Formula	Space group	Functional	Result
monoclinic GaAlN2	C2/m	r2SCAN	bulk modulus 158 GPa
monoclinic Na3InS3	C2/c	r²SCAN+rVV10	elastic constant (C46) 1.8 GPa
O3-KCrS2	-	r²SCAN shifted to the HSE06 gap	computed onset above band gap 0.44 eV; onset of direct absorption at 10 per μm 3.06 eV; direct absorption at 589 nm 0.00 per μm; efficiency of an ideal solar cell 0.5 μm thick by direct absorption 4.7 %
monoclinic AgCoF5	C2/c	r²SCAN+U and HSE06	static dielectric constant 7